Compound, Space group, System, Theory, Remark, Mean electronic relative permittivity, Long-wavelength refractive index (mean over directions)
NaCdPO₄, "I-4, #82", under biaxial strain of -1.5% in the (100) plane, r2SCAN+D3(BJ), -, 2.468, 1.571
CuAlSTe, Cc, +1% biaxial strain in the (001) plane, GGA-PBEsol, doubtful, 8.835, 2.972
ordered Hf₀.₅Ti₁.₅SiC₃, "P3m1, #156", under biaxial strain of +1.5% in the (0001) plane, GGA-PBEsol, doubtful, 16.24, 4.030
Y4Te3SeS3, C2, -, GGA-PBEsol, -, 9.193, 3.032